Simulation summary

1. CoGe2 in Pnnm: LAK (remark: doubtful: it includes the strain energy of another functional's geometry) energy relative to the I4/mcm structure 23.47 meV/atom